PET-OMat-S (machine-learned potential) predicts that half-Heusler SnPdHf has a unit cell volume (12 atoms) of 257.3 Å³.
GGA-PBEsol predicts that V2NbTaN4 in Pmm2 has a unit cell volume (8 atoms) of 76.64 Å³.